Na5CeSe4 in Immm, #71 by r²SCAN+rVV10 -> electron band mass 21.00 m_e
Ta3Mo2Rh in P4/mmm, #123 by r2SCAN meta-GGA -> cell length a 3.221 angstrom, lattice parameter c 9.530 angstrom
Y3Rh2Ge4 in C2/m, #12 by r2SCAN meta-GGA -> perceptual lightness L* 75, a* value 1, CIELAB yellow-blue coordinate b* 2, chroma C* 2
Cu6Zn5 in Immm, #71 by r2SCAN meta-GGA -> ε_1 at 633 nm -18, Im(ε) at 633 nm 9.4